When the (101) facet of Cu2HgSnTe4 in I-4, No. 82 is calculated with r2SCAN+rVV10, the surface energy is 0.47 J/m².